Formula  Space group  Method  r2SCAN Eg w/o SOC [eV]
Na3YBr6  P21/c  r2SCAN  4.79
C8H6BCl2N  P-1  r2SCAN  3.08
C6H12Cl2GeSe2  Cmc21  r2SCAN  2.72
AlSiS  R-3m  r2SCAN  1.13
Sr4SnI4  C2/m  r2SCAN  0.46
K2Na(CO3)(HCO3)·2H2O  Pnma  r2SCAN  5.13
Y3Ag3Bi4  I-43d  r2SCAN  0.71
C14H18MgO6  P21/c  r2SCAN  3.46
CsLuS2  R-3m  r2SCAN  2.38
Ga27As26N  F-43m  r2SCAN  0.17
orthorhombic ZnSiN2  -  r2SCAN  3.87
C15H16INO3  P21  r2SCAN  4.09
Rb2Ge2S5  C2/c  r2SCAN  2.91
Zn2GeTe4  I-42m  r2SCAN  0.73
C18H16O5  P-1  r2SCAN  3.06
BaAgSb  P63/mmc  r2SCAN  0.28